Simulation summary

When GaCu5Sc6 in #65 is calculated with DFT (r2SCAN), the formation energy relative to the convex hull is 2 meV per atom, the cohesive energy is 4.22 eV per atom, the DOS at EF is 0.61 per eV per atom, the γ_bare is 17.2 mJ/(mol K²) and the density is 5.27 g/cm^3. When ZnCo2Sc in #63 is calculated with DFT (r2SCAN), the formation energy relative to the convex hull is 127 meV per atom, the cohesive energy is 3.87 eV per atom, the DOS at EF is 0.52 per eV per atom, the γ_bare is 4.96 mJ/(mol K²) and the density is 6.88 g/cm^3. When Ni9CoCr2 in #123 is calculated with DFT (r2SCAN), the formation energy relative to the convex hull is 32 meV per atom, the cohesive energy is 4.44 eV per atom, the DOS at EF is 1.22 per eV per atom, the γ_bare is 34.7 mJ/(mol K²) and the density is 8.73 g/cm^3. When SnV4C2As in #187 is calculated with DFT (r2SCAN), the formation energy relative to the convex hull is 52 meV per atom, the cohesive energy is 5.51 eV per atom, the DOS at EF is 0.52 per eV per atom, the γ_bare is 9.84 mJ/(mol K²), the density is 6.92 g/cm^3 and the ΔEf with SOC is -0.509 eV per atom. When MgPt12B4 in Im-3 is calculated with DFT (r2SCAN), the formation energy relative to the convex hull is 83 meV per atom, the cohesive energy is 5.86 eV per atom, the DOS at EF is 0.42 per eV per atom, the γ_bare is 17.0 mJ/(mol K²), the density is 16.71 g/cm^3 and the ΔEf with SOC is -0.252 eV per atom. We ran DFT (r2SCAN) on Mg4Pt15Al in P4/mmm and found that its formation energy relative to the convex hull is 4 meV per atom, its cohesive energy is 5.43 eV per atom, its DOS at EF is 0.87 per eV per atom, its γ_bare is 41.0 mJ/(mol K²), its density is 16.82 g/cm^3 and its ΔEf with SOC is -0.614 eV per atom. We ran r²SCAN+rVV10 on In4Se3S2 in C2/m and found that its formation energy relative to the convex hull is 57 meV per atom, its cohesive energy is 3.41 eV per atom, its DOS at EF is 0.22 per eV per atom, its γ_bare is 4.59 mJ/(mol K²) and its density is 5.76 g/cm^3. When Ga5Ag4Mg2 in #71 is calculated with DFT (r2SCAN), the formation energy relative to the convex hull is 53 meV per atom, the cohesive energy is 2.69 eV per atom, the DOS at EF is 0.33 per eV per atom, the γ_bare is 8.5 mJ/(mol K²) and the density is 6.92 g/cm^3.